CGa2Ni2Y (P4/mmm) by HISS => volume of the conventional unit cell 81.09 Å³, number of atoms in the cell 6
Ca2O7Ta2 (Imma) by HSE06 => volume of the unit cell (44 atoms) 570.2 Å³